1. CaNi₂Si₂ [I4/mmm, #139]: r2SCAN meta-GGA magnetic moment 0.00 μB/formula unit
2. SrNiPuS₃ [Cmcm, #63]: r2SCAN meta-GGA total spin moment per formula unit 4.00 μB
3. AlB2-type HfB2 [P6/mmm]: r2SCAN meta-GGA total spin moment per formula unit 0.00 μB
4. SrPt₄P₆ [C2/m, #12]: r2SCAN meta-GGA net moment m per formula unit 0.00 μB
5. Cs4IrRhBr10 [I4/mmm]: DFT (PBEsol) (remark: another spin order may be lower) magnetic moment 1.15 μB per formula unit
6. SnGeF₄ [P2₁2₁2₁, #19]: r2SCAN+rVV10 magnetic moment per formula unit 0.00 μB
7. Ra3Co(CN)3 [P63/m]: r2SCAN meta-GGA net magnetic moment 0.00 μB/formula unit
8. Sr3Fe2O4F2 [I4/mmm]: DFT (PBEsol) (remark: another spin order may be lower) net moment 5.6 μB/formula unit
9. YFeRhGe₂ [I4̄m2, #119]: r2SCAN meta-GGA magnetic moment 0.00 μB per formula unit
10. Tl₂PbSnF₆ [P1, #1]: r2SCAN+rVV10 total spin moment 0.00 μB per formula unit
11. Ca₃LaGa₈ [P6/mmm, #191]: r2SCAN meta-GGA net moment m per formula unit 0.00 μB
12. In₂Ga₁₃RhO₂₄ [P1̄, #2]: r2SCANh total magnetic moment 0.00 μB per formula unit
13. CoNi₃Ga₄ [Im3̄m, #229]: r2SCAN meta-GGA total magnetic moment per formula unit 1.74 μB
14. BaMnOsO6 [P-31c]: TASK (remark: another spin order may be lower) total spin moment per formula unit 5.00 μB
15. TiW2Co [Imm2]: DFT (PBEsol) (remark: another spin order may be lower) total magnetic moment per formula unit 1.17 μB
16. cubic cerium(IV) oxide: r2SCAN meta-GGA magnetic moment per formula unit 0.00 μB